Computed values

[r²SCAN] Cu3Ca2Si in No. 194: bulk modulus = 77 GPa
[r2SCAN+D3(BJ)-ATM] Rb2ZrCl6 in R-3, +3.6% biaxial strain in the (11-20) plane, other dimensions held (remark: doubtful: a control may not isolate what it is meant to, or may not be quite as described): calculated direct gap Eg,dir = 4.006 eV
[r²SCAN] InSb2O4Cl in No. 123: number of 5p electrons per antimony atom in filled states = 1.5, Sb 5p-band center vs. VBM (occupied states) = -4.24 eV, number of 2p electrons per oxygen atom in filled states = 5.0, O 2p-band center vs. VBM (occupied states) = -3.92 eV, number of 3p electrons per chlorine atom in filled states = 5.6, Cl 3p-band center vs. VBM (occupied states) = -2.31 eV
[r²SCAN] RuSi64 in P-43m: bulk modulus = 98 GPa
[r²SCAN] ScKSeS in No. 160, at 300 K: 50% thermal conductivity accumulation frequency at 100 nm grain size = 87 cm-1, 90% thermal conductivity accumulation frequency at 100 nm grain size = 185 cm-1
[r2SCAN+rVV10 with HSE06 band edges] Nb3SBr7 in P3m1, Se on Br's site, site 3d at 0.83 0.17 0.73, in the growth that favours it most: E_f(q = +1, EF = E_VBM) = 0.39 eV, E_f(q = 0, EF = E_VBM) = 0.50 eV, E_f(q = -1, EF = E_VBM) = 1.47 eV
[r²SCAN] Zn10Cu2Sr in No. 69: first-neighbor distance r(Cu–Cu) = 2.48 Å, first-neighbor distance r(Zn–Zn) = 2.48 Å, minimum Cu–Zn interatomic distance = 2.52 Å, minimum Sr–Zn interatomic distance = 3.18 Å
[r2SCAN+rVV10] rutile RuO2(110) with a bcc Ta(110) overlayer: interface separation energy = 4.81 J m-2, minimum atom–atom distance between film and substrate = 1.88 Å, contact potential difference Φ(film) − Φ(substrate) = -0.44 eV
[r²SCAN] rhombohedral lanthanum oxide fluoride, La 3d level, reference: fcc lanthanum, in space group 225: initial-state contribution to the core-level shift = -3.56 eV
[r²SCAN] Pd4Cu3Si in I4/mmm: lightness in the CIE L*a*b* color space = 81, a* = 1, b* (CIELAB color) = 8, C* (CIELAB color) = 8
[r²SCAN] PtAg5Au4 in P4/mmm: plasma frequency ωp = 7.46 eV, root-mean-square Fermi velocity = 11.3 ×10⁵ m/s, interconnect figure of merit ρλ = 10.5 ×10⁻¹⁶ Ω m², minimum unscreened plasma frequency = 6.25 eV, highest plasma frequency ωp in any direction = 7.99 eV, ρ0λ along the best axis = 8.91 ×10⁻¹⁶ Ω m²
[HSE06] TiNpCl6 in No. 12: calculated smallest valence-to-conduction band separation at the same k-point = 2.14 eV
[r²SCAN] Ga4PAs2Sb in No. 82: harmonic average of the effective mass of holes over crystal directions = 0.131 mₑ, shear modulus (VRH average) = 45.30 GPa, Hill-averaged Young's modulus = 111.9 GPa, elastic stiffness coefficient c11 = 113.3 GPa, elastic stiffness coefficient c12 = 48.20 GPa
[r2SCAN+U and HSE06] MoCrGaO6 in No. 102 (remark: signs depend on the cell's orientation): piezoelectric strain coefficient d15 = -4.7 pC/N, piezoelectric strain coefficient d31 = -0.8 pC/N, piezoelectric strain coefficient d33 = 0.4 pC/N
[rVV10] PbSnO3 (lead metastannate) in No. 12: lowest zone-center optical phonon frequency (negative if imaginary) = 53.91 cm-1
[r2SCAN+rVV10] K3Bi3HfSe8 in R-3m: mean atomic volume = 30.9 Å³/atom